Formula & Symmetry & Functional & Result \\
\hline
beta-LiSn & I4$_{1}$/amd & r2SCAN & unit-cell volume 505.4 Å³; number of atoms in the cell 24 \\
Pb$_{2}$AsPS$_{6}$ & C2/m & PBE & unit-cell volume 433.3 Å³; number of atoms in the cell 20 \\
Co$_{12}$P$_{7}$ & P-6 & r2SCAN & unit-cell volume (Z = 1) 200.8 Å³; volume per atom 10.57 Å³ \\
Ag$_{5}$Ga$_{5}$Te$_{6}$S$_{4}$ & I-42d & r2SCAN+rVV10 & unit-cell volume 2092 Å³; number of formula units Z 4 \\
BaYAgSSe$_{2}$ & Cmcm & PBEsol & unit-cell volume (Z = 4) 595.3 Å³; volume per atom 24.81 Å³ \\
Al$_{2}$PAs & R3m & PET-OMAD-S (machine-learned potential) & unit-cell volume (hexagonal axes) 259.6 Å³; number of atoms in the cell 12; volume per atom 21.63 Å³ \\
Gd2Mo2O7 & Fd-3m & PBEsol & unit-cell volume 1090 Å³; number of atoms in the cell 88 \\
wurtzite BP & - & MACE-MPA-0+D3(BJ) (machine-learned potential) & unit-cell volume (Z = 2) 45.73 Å³ \\
La4AsO4I & Cmmm & r2SCAN+rVV10 & unit-cell volume 430.8 Å³; number of formula units Z 2 \\
V$_{3}$O$_{5}$ & Cmcm & r2SCAN & unit-cell volume (32 atoms) 352.6 Å³ \\
CaCo$_{5}$O$_{10}$ & P-1 & r2SCAN+U & unit-cell volume (16 atoms) 186.1 Å³ \\
ZrCu$_{2}$Ge$_{2}$ & I4/mmm & OFR2 & unit-cell volume 152.1 Å³; number of formula units Z 2 \\
Ba2PdOsO6 & C2/m & r2SCAN & unit-cell volume (Z = 2) 294.8 Å³; volume per atom 14.74 Å³ \\
Al$_{2}$Zr$_{2}$O$_{7}$ & C2/m & PBEsol & unit-cell volume (Z = 2) 271.6 Å³ \\
LaPd2Al2 & P4/nmm & r2SCAN & unit-cell volume 197.2 Å³; number of formula units Z 2 \\
Rh$_{3}$Cu$_{2}$Ag$_{2}$ & Cmcm & r2SCAN & unit-cell volume (28 atoms) 398.3 Å³ \\
MgCdS$_{2}$ & P-4m2 & r2SCAN & unit-cell volume 191.8 Å³; number of atoms in the cell 8 \\
Y$_{4}$O$_{4}$TeSe & Cmmm & PBEsol & unit-cell volume (20 atoms) 358.5 Å³ \\
CoNi$_{2}$Se$_{4}$ & C2/m & PET-MAD-S 1.6 (machine-learned potential) & unit-cell volume (14 atoms) 228.0 Å³ \\
Zr$_{8}$N$_{8}$TeSe$_{3}$ & Imm2 & r2SCAN & unit-cell volume (40 atoms) 628.0 Å³ \\
P2OSF4 & Cmc21 & r2SCAN+D4 & unit-cell volume (Z = 4) 575.4 Å³ \\
Ni2IrCu & P4/mmm & r2SCAN & unit-cell volume (Z = 1) 47.24 Å³ \\
ZnWO$_{4}$ & P2/c & optB86b-vdW & unit-cell volume (Z = 2) 133.0 Å³ \\
Ca$_{2}$ScPuN$_{4}$ & P2/m & r2SCAN & unit-cell volume (8 atoms) 110.6 Å³; volume per atom 13.82 Å³ \\